With r2SCAN+rVV10, we obtain for Ta3SeI4Br3 (space group P3m1) an energy above hull of 0.0 meV/atom, a cohesive energy of 4.27 eV/atom, a density of 7.16 g/cm³ and a formation energy with spin-orbit coupling of -0.801 eV/atom.
Calculations on Ca₂MnO₄ (space group Cmce) with r2SCAN+U yield a quadrupole coupling size (Mn) of 1.97 MHz and a highest NQR line (Mn) of 0.589 MHz.